r2SCAN meta-GGA predicts that HfNb$_{2}$In (space group P4/mmm) has a cell volume (4 atoms) of 78.12 Å³ and a volume per atom of 19.53 Å³.
GGA-PBEsol gives Y$_{3}$AlN (space group Pm$\bar{3}$m) a cell volume of 105.3 Å³ and a number of formula units Z of 1.
r2SCAN meta-GGA predicts that NiAl$_{5}$ (space group I4/mcm) has a cell volume (24 atoms) of 371.3 Å³.
GGA-PBEsol predicts that ScLa (space group P$\bar{3}$m1) has a cell volume of 114.8 Å³, a number of atoms in the cell of 4 and a volume per atom of 28.69 Å³.
r2SCAN+rVV10 predicts that LiClF$_{2}$ (space group C2/m) has a cell volume of 100.7 Å³ and a number of atoms in the cell of 8.
r2SCAN meta-GGA predicts that MgNiGa (space group I4mm) has a cell volume of 86.22 Å³ and a number of atoms in the cell of 6.
SevenNet-0+D3(BJ) (machine-learned potential) predicts that ScGa2AlO6 (space group R3) has a cell volume (hexagonal axes) of 299.2 Å³ and a number of atoms in the cell of 30.
GGA-PBEsol predicts that Au (space group Fm-3m) has a cell volume (4 atoms) of 68.22 Å³.
r2SCAN meta-GGA gives Ruddlesden-Popper Ba$_{2}$RuO$_{4}$ a cell volume of 214.3 Å³ and a number of atoms in the cell of 14.
r2SCAN meta-GGA gives SrRe$_{2}$Ge$_{2}$ (space group I4/mmm) a cell volume of 192.5 Å³, a number of formula units Z of 2 and a volume per atom of 19.25 Å³.
PBE+D3(BJ) gives Ga$_{4}$Sb$_{3}$P (space group P$\bar{4}$3m) a cell volume of 211.7 Å³, a number of formula units Z of 1 and a volume per atom of 26.46 Å³.
r2SCAN+rVV10 gives Ta$_{14}$W$_{13}$MoO$_{76}$Te (space group R3) a cell volume (hexagonal axes, Z = 3) of 4927 Å³.